Simulation summary

β1-NiZn (P4/mmm) by DFT-r2SCAN => quadrupole coupling size (Zn) 3.86 MHz, highest NQR line (Zn) 1.16 MHz
HfH2 (101) (I4/mmm) grown on MgB9N (10-11) (R-3m) by r2SCAN+rVV10 (remark: this method failed a lab check: work of separation) => work of separation 2.87 J/m²
WPt2Ni (I4/mmm), (100) surface, 9.5 Å film by MACE-MPA-0 (machine-learned potential) => surface energy 2.4 J/m²
Ba2GdPaO6 (C2/m) by DFT-r2SCAN => energy of formation -3.6 eV per atom
Sc2CrF8 (C2/m) by r2SCAN+U => energy above hull 37 meV/atom, density 3.49 g/cm³
Rb2SrBr4 (Pbam) by DFT-HSE06 => calculated band gap 5.5 eV
Ag2Ga2S3Te (P3m1), at 1 GPa by r2SCAN+D3(BJ) => density of states within about 0.2 eV of the Fermi level 0.269 states/eV per atom
Tl3VF6 (R-3m) by r2SCAN+U => Curie Weiss temperature -0.69 K
ScMnGe (P-62m) by DFT-r2SCAN => vibrational free energy (50 K) 34 meV/atom, vibrational free energy (100 K) 31 meV/atom, vibrational free energy (200 K) 15 meV/atom, vibrational free energy (298 K) -12 meV/atom, vibrational free energy (600 K) -136 meV/atom, vibrational free energy (1000 K) -360 meV/atom
Sr2Mg16Zn (R3m) by DFT-r2SCAN => mean Bader charge (Sr) 1.28 e, mean Bader charge (Zn) -1.60 e
SrZrN2 (10-14) (R-3m)/GeS (001) (Pnma) heterostructure by r2SCAN+rVV10 with HSE06 band edges => valence offset (film less substrate) -0.853 eV, conduction offset (film less substrate) -1.39 eV
tantalum oxide trifluoride (Cmcm) by DFT-HSE06 => electronic permittivity 2.94, refractive index 1.72, birefringence 0.227, reflectance below the gap 0.069, electronic polarisability 6.00 Å³ per formula unit
PbGe2SeTe2 (P3m1) by DFT (LDA) => energy of formation -0.2 eV per atom
Ti6C5 (C2/m) by DFT-r2SCAN => plasma energy in r2SCAN 3.46 eV, resistivity at 300 K of a square wire 8 nm wide in r2SCAN 28.6 μΩ cm, phonon-limited resistivity at 77 K by Ziman's formula in r2SCAN 0.55 μΩ cm, Drude lifetime of the electrons at 300 K in r2SCAN 25.2 fs, rise of the phonon-limited resistivity with temperature at 300 K in r2SCAN 0.543 % per K, ratio of the highest to the lowest resistivity by direction in r2SCAN 1.35
La4Cu2Te3 (C2/m), (113) surface by DFT-PBEsol => work function 2.9 eV
LaHfSn3 (P63/mmc) by DFT-r2SCAN => mean Bader charge (La) 1.52 e, mean Bader charge (Hf) 1.13 e, mean Bader charge (Sn) -0.88 e
Ti7W5 (Cmmm), +1.5% (001) biaxial strain by DFT-PBEsol => density of states within about 0.4 eV of the Fermi level 1.399 states/eV per atom, energy relative to the unstrained cell 5.288 meV/atom, mean in-plane stress, positive in tension 3.666 GPa
SrEu2UO6 (P21/c) by DFT-r2SCAN => states at the Fermi level per eV per atom of its element (Sr 4d) 0.021, states at the Fermi level per eV per atom of its element (Eu 5d) 0.022, states at the Fermi level per eV per atom of its element (Eu 4f) 4.60, states at the Fermi level per eV per atom of its element (U 6d) 0.013, states at the Fermi level per eV per atom of its element (U 5f) 1.80, states at the Fermi level per eV per atom of its element (O 2p) 0.051
Rh4CuNiAl6 (C2/m) by vdW-DF-cx => density of states within about 0.4 eV of the Fermi level 0.401 states/eV per atom
Mg3Au2Ga4 (C2/m) by DFT-r2SCAN => colour CIELAB (L*) 86, colour CIELAB (a*) 0.00, colour CIELAB (b*) 0.00, colour CIELAB (C*) 0.00
CeBiNpN2 (I4mm) by DFT-r2SCAN => resistivity times mean free path along worst axis 417 ×10⁻¹⁶ Ω m², spin polarisation of current -29 %
K2NaVCl6 (Fm-3m) by r2SCAN+U+rVV10 shifted to the HSE06 gap => onset of direct absorption at 10 per μm 4.33 eV, direct absorption at 589 nm 0.00 per μm, efficiency of an ideal solar cell 0.5 μm thick by direct absorption 0.9 %
Ru5Rh3Pt2 (P3m1) by HISS => density of states within about 0.4 eV of the Fermi level 0.793 states/eV per atom
CuCr4VS8 (Pmma) by DFT-r2SCAN => volume 18 Å³ per atom